DFT results

[DD-RSH-CAM] chalcopyrite CdGeAs2 (I-42d), As on Cd's site: transition level ε(+1/0) measured from the VBM = 0.59 eV, donor ionization energy (+1/0) = 0.00 eV
[r2SCAN with HSE06 band edges] CuNbO3 (P21/c), O vacancy, site 4e at 0.25 0.62 0.01 (remark: further charges may be stable): transition level ε(+2/0) measured from the VBM = 1.33 eV